[DFT (r2SCAN)] La-Ag-Al compound La₂AgAl₇ in P4̄m2: occupation n_3p per Al atom = 2.2, mean energy of the filled aluminum 3p states measured from the Fermi level = -3.32 eV
[DFT (r2SCAN)] Sr3Ni4Sb4 in I-43m: occupation n_3d per Ni atom = 9.0, mean energy of the filled nickel 3d states measured from the Fermi level = -1.86 eV, occupation n_5s per Sb atom = 1.7, mean energy of the filled antimony 5s states measured from the Fermi level = -10.03 eV, occupation n_5p per Sb atom = 4.2, mean energy of the filled antimony 5p states measured from the Fermi level = -3.33 eV
[DFT (r2SCAN)] CGe₂Ti₂Y₂ in I4/mmm: occupation n_4p per Ge atom = 3.2, mean energy of the filled germanium 4p states measured from the Fermi level = -2.60 eV, occupation n_2p per C atom = 3.3, mean energy of the filled carbon 2p states measured from the Fermi level = -3.50 eV
[DFT (r2SCAN)] Sr-Ir-Zn compound Sr₄IrZn in C2/c: occupation n_5d per Ir atom = 8.8, mean energy of the filled iridium 5d states measured from the Fermi level = -1.89 eV, occupation n_3d per Zn atom = 10, mean energy of the filled zinc 3d states measured from the Fermi level = -7.28 eV